Calculated properties

formula; symmetry; functional; unit cell volume [Å³]; number of atoms in the cell
CrB-type LaGa; Cmcm; r2SCAN; 224.3; 8